With r²SCAN+rVV10, we obtain for NiO [P63/mmc] a volume of the conventional unit cell (4 atoms) of 36.04 Å³.
Calculations on R-Nb2O5 [C2/m] with DFT-PBEsol yield a conventional cell volume (14 atoms) of 194.6 Å³ and a volume per atom of 13.90 Å³.